ordered Hg0.5Cd0.5Se0.75Te0.25 [P-4m2, no. 115] by GGA-PBEsol => minimum optical phonon frequency ω_min at the Γ point (imaginary modes negative) 17.24 cm⁻¹